Calculated properties

monoclinic strontium gallate (SrGa2O4) (#14)
functional: r²SCAN with HSE06 band edges
n-type doping limit (E_CBM − E_F): -0.24 eV